When Al5 Ru1 Ta1 Ti1 (P4/mmm) is calculated with optB88-vdW, the unit cell volume is 124.8 Å³, the number of formula units Z is 1 and the volume per atom is 15.60 Å³.

When Br6 Rb2 U1 (Fm-3m) is calculated with rVV10+U, the unit cell volume is 1295 Å³ and the number of atoms in the cell is 36.